Calculated properties

Within DFT-r2SCAN, Al16Ni3Sc4 (P4/mmm) is found to have a cell volume V (Z = 1) of 374.0 Å³.